Simulation summary

HSE06 run on zircon-type ScVO4 (I4_1/amd), vanadium self-interstitial (remark: further charges may be stable) finished: (+4/+5) level relative to the valence band maximum = 1.12 eV, (+4/+5) level's depth below the conduction band minimum = 3.12 eV, (+3/+4) level relative to the valence band maximum = 1.27 eV, (+3/+4) level's depth below the conduction band minimum = 2.97 eV, (+2/+3) level relative to the valence band maximum = 2.46 eV, (+2/+3) level's depth below the conduction band minimum = 1.78 eV